Simulation summary

* Zn3SnO (space group Pm-3m): PBEsol unit cell volume (5 atoms) 77.73 Å³
* Al4GaAs5 (space group Cm): PBEsol unit cell volume (20 atoms) 457.5 Å³, volume per atom 22.88 Å³
* Zn6S4SeTe (space group P3m1): PBEsol cell volume V 253.0 Å³, number of atoms in the cell 12
* BaY3Pt4 (space group Pmmn): r2SCAN unit cell volume (Z = 2) 385.3 Å³, volume per atom 24.08 Å³